## Nb2ReB2(201) surface (P4/mbm)
the study of adsorption in HSE06+D4 (starting from r²SCAN's structures) results
HSE06-D4 Ead of H: -1.29 eV
HSE06-D4 Ead of N: -1.79 eV
hydrogen adsorption energy minus nitrogen adsorption energy using HSE06 with the D4 dispersion correction: 0.50 eV